First-principles data

Q: What does r2SCAN+rVV10 give for AuIn2AlAs2Te2 (space group P-4m2)?
A: The volume of the conventional unit cell (Z = 1) is 230.8 Å³ and the volume per atom is 28.85 Å³.